DFT results

According to r2SCAN+U, SrMg₁₄NiO₁₆ (Pmmm) has a total magnetization per formula unit of 0.00 μ_B.
According to DFT (r2SCAN), CoMo (Pm-3m) (remark: another spin order may be lower) has a magnetic moment of 2.43 μB per formula unit.
At the r2SCAN+rVV10 level, Zn₂SiTe₄ (I4̄2m) shows a net magnetic moment of 0.00 μB per formula unit.
At the DFT (PBEsol) level, Fe₂AuNi₄ (Imm2) (remark: another spin order may be lower) shows a total magnetization per formula unit of 7.85 μ_B.
According to DFT (r2SCAN), FeCo4Pt6Ni (Pmm2) (remark: another spin order may be lower) has a net magnetic moment of 14.40 μB per formula unit.
According to DFT (r2SCAN), Li2Mg4Zn3 (P-3m1) has a net magnetic moment of 0.00 μB per formula unit.
At the DFT (PBE) level, CaEu (P6̄m2) (remark: another spin order may be lower) shows a magnetic moment of 7.52 μB per formula unit.
At the DFT (r2SCAN) level, Zr2Mn5Sn3 (P4mm) shows a total magnetic moment of 10.66 μB/formula unit.
At the DFT (r2SCAN) level, TlBO₂ (P6̄m2) shows a net magnetic moment of 0.00 μB per formula unit.
At the SCAN level, FeNiO₂ (C2/m) shows a magnetic moment of 0.00 μB/formula unit.
At the optB86b-vdW level, Co2Ni (P4/nmm) (remark: another spin order may be lower) shows a magnetic moment per formula unit of 3.85 μB.
According to DFT (r2SCAN), Mn₃Cr₅Fe₃Si₅ (R3m) (remark: doubtful; another spin order may be lower) has a total spin moment per formula unit of 0.96 μB.
At the r2SCAN+U level, double perovskite La₂NiIrO₆ shows a magnetic moment per formula unit of 1.0 μB.
At the r2SCAN+rVV10 level, Hg₃Zn₂(PO₄)₂ (P2₁/c) shows a total spin moment of 0.00 μB per formula unit.
At the r2SCAN+U+rVV10 level, AcFe₂I₈ (Cm) shows a total magnetic moment of 0.00 μB/formula unit.
According to PBE+U, LiHgMnF6 (C2/c) (remark: another spin order may be lower) has a magnetic moment of 4.00 μB/formula unit.
According to hybrid DFT (HSE06), Y₃Ga₅O₁₂ (Ia3̄d) has a magnetic moment per formula unit of 0.00 μB.
At the r2SCAN+U level, CaMnSi₂O₆ (C2/c) shows a total magnetization per formula unit of 0.00 μ_B.
At the DFT (r2SCAN) level, Mn₂Ni₃Sb₂ (Pn3̄m) shows a net magnetic moment of 8.31 μB/formula unit.
At the r2SCAN+rVV10 level, CsInSn₂Br₆ (Pmn2₁) shows a magnetic moment of 0.00 μB per formula unit.
According to DFT (PBEsol), V₃CrN₄ (R3̄m) (remark: doubtful; another spin order may be lower) has a total spin moment of 1.97 μB/formula unit.
At the r2SCANh level, Ca(N₃)₂ (Fddd) shows a total magnetic moment per formula unit of 0.00 μB.
At the r2SCAN+rVV10 level, BaZnSb₂ (P4/nmm) shows a net moment of 0.00 μB/formula unit.
At the DFT (r2SCAN) level, Hg₆TiV₂S₆ (R3̄) (remark: the magnetic order is undecided) shows a magnetic moment per formula unit of 0.00 μB.
At the TM level, Mn4IrPt3Sn4 (P-43m) (remark: another spin order may be lower) shows a total magnetization per formula unit of 14.64 μ_B.
At the DFT (r2SCAN) level, LiGaAl₂As₂Se₂ (Pmc2₁) shows a total spin moment per formula unit of 0.00 μB.
According to DFT (r2SCAN), Mn2Co3Ge (Cmmm) has a magnetic moment of 9.41 μB/formula unit.
At the DFT (r2SCAN) level, Ho₂O₃ (C2/m) (remark: 4f moments left out) shows a net magnetic moment of 0.00 μB/formula unit.
At the AM05 level, In2PbFeCl6 (R-3) (remark: another spin order may be lower) shows a total magnetic moment of 4.0 μB/formula unit.
At the DFT (r2SCAN) level, K2NaLi3Ni2O4 (C222) (remark: another spin order may be lower) shows a total magnetization per formula unit of 2.00 μ_B.
According to r2SCAN+U, NaCuNiF6 (P42nm) has a total magnetic moment of 0.00 μB per formula unit.
At the SCAN+rVV10 level, Ti₂TaCrN₃ (C2/m) (remark: another spin order may be lower) shows a magnetic moment of 0.99 μB/formula unit.